Calculated properties

| Formula | Functional | Remark | Electron injection barrier [eV] | Hole injection barrier [eV] |
|---|---|---|---|---|
| hexagonal Hf(10-11)/cubic MgAl2O4(110) interface | r²SCAN+rVV10 with HSE06 band edges | this method failed a lab check: a barrier's change between two metals on one substrate | 2.32 | 4.95 |
| rock-salt ThGe(100)/cubic ZnTe(100) interface | r²SCAN+rVV10 with HSE06 band edges | this method failed a lab check: a barrier's change between two metals on one substrate | 1.55 | 0.482 |
| ScRh on 6H-SiC(0001) | r²SCAN with HSE06 band edges | this method failed its lab check | 1.26 | 1.65 |
| P63/mmc Ru(10-10) on Fm-3m MgO(100) | r²SCAN+rVV10 with HSE06 band edges | this method failed a lab check: a barrier's change between two metals on one substrate | 3.35 | 3.34 |
| cubic FeRh(110)/orthorhombic BaMgF4(010) interface | r²SCAN+rVV10 with HSE06 band edges | this method failed a lab check: a barrier's change between two metals on one substrate | 2.64 | 6.82 |
| cubic HfRu(111)/orthorhombic InSbS3(001) interface | r²SCAN+rVV10 with HSE06 band edges | this method failed a lab check: a barrier's change between two metals on one substrate | 0.144 | 2.01 |
| cubic TaN(100)/hexagonal BeO(10-10) interface | r²SCAN+rVV10 with HSE06 band edges | this method failed a lab check: a barrier's change between two metals on one substrate | 4.37 | 5.23 |
| orthorhombic HfSi(210)/orthorhombic Sr2Sn(100) interface | r²SCAN+rVV10 with HSE06 band edges | this method failed a lab check: a barrier's change between two metals on one substrate | 0.37 | 0.16 |